ullmannite-type IrSbSe by r²SCAN → optical refractive index 3.987
beta-potassium chromate by HSE06 (remark: of the electrons alone, at long wavelengths) → optical refractive index 1.59, double refraction 0.0163 [experiment: refractive index = 1.722 (tarapacaite, α, orthorhombic, single crystal, at 589 nm)]
TiPo3O8 in Ia-3 by HSE06, of the electrons alone, at long wavelengths → optical refractive index 2.369, double refraction 0.000